Ni2Pd (space group I4/mmm); GGA-PBEsol; current weighted mean free path at 300 K 50 nm; currents spin polarisation towards the majority 78 %